First-principles data

Compound	Symmetry	Method	Remark	Result
In3AlP2N2	Amm2, #38	GGA-PBE	-	unit cell volume 307.9 Å³; number of formula units Z 2
TiPdGe	Pnma	r²SCAN	-	unit cell volume (Z = 4) 185.6 Å³
La2Zn3Hg5	C2, #5	GGA-PBEsol	-	unit cell volume 453.6 Å³; number of formula units Z 2; volume per atom 22.68 Å³
HfPd2	I4/mmm, #139	GGA-PBE	-	unit cell volume 103.1 Å³; number of formula units Z 2
Ni2P	Fm-3m, #225	PET-OMat-S (machine-learned potential)	-	unit cell volume (12 atoms) 144.1 Å³
Pb3SSeTe	I4mm, #107	PET-OMat-S (machine-learned potential)	-	unit cell volume (Z = 2) 376.3 Å³; volume per atom 31.36 Å³
ZrTiN2	Fd-3m, #227	r²SCAN	-	unit cell volume 689.9 Å³; number of formula units Z 16
InB3N4	P-6m2, #187	PET-OMat-S (machine-learned potential)	-	unit cell volume 85.21 Å³; number of atoms in the cell 8
PbZrO3	R-3c, #167	revTPSS	-	unit cell volume (hexagonal axes, 30 atoms) 423.4 Å³; volume per atom 14.11 Å³
AgZn2Sn	F-43m	GGA-PBEsol	-	unit cell volume (16 atoms) 292.6 Å³; volume per atom 18.29 Å³
AlN	P63/mmc, #194	BLYP	-	unit cell volume (4 atoms) 35.90 Å³
Ag4MnCl7	P1, #1	r2SCAN+U	-	unit cell volume (12 atoms) 267.0 Å³
Si7C	P3m1, #156	PET-MAD-S 1.6 (machine-learned potential)	-	unit cell volume (8 atoms) 140.5 Å³
Na2Be2AsP	C2/m, #12	HSE	-	unit cell volume (24 atoms) 429.7 Å³
Os3IrB4	Pmm2, #25	r²SCAN	-	unit cell volume 83.44 Å³; number of atoms in the cell 8; volume per atom 10.43 Å³
Rb2SrThS4	P2/m, #10	r2SCAN+rVV10	-	unit cell volume 240.7 Å³; number of atoms in the cell 8
(Br3)(AsF6)	P-1, #2	r2SCAN+rVV10	-	unit cell volume 375.2 Å³; number of formula units Z 2
body-centered cubic Li	-	SevenNet-0 (machine-learned potential)	-	unit cell volume 40.29 Å³; number of atoms in the cell 2
Ga2AlN2As	Imm2, #44	MACE-MPA-0 (machine-learned potential)	doubtful: it relaxed to a cell whose proportions differ from the given one's by over 8%	unit cell volume 176.3 Å³; number of atoms in the cell 12
V8N	P42/mnm, #136	r²SCAN	-	unit cell volume 222.8 Å³; number of formula units Z 2; volume per atom 12.38 Å³
BiMnTeO6	P21/c	r2SCAN+U	-	unit cell volume 470.9 Å³; number of atoms in the cell 36
Cu2In	C2/m, #12	r2SCAN-L	-	unit cell volume 184.0 Å³; number of formula units Z 4; volume per atom 15.33 Å³
BaZrO3	R-3c, #167	r²SCAN	-	unit cell volume (hexagonal axes) 446.3 Å³; number of atoms in the cell 30
YZn2P2	P-3m1	r²SCAN	-	unit cell volume 92.45 Å³; number of formula units Z 1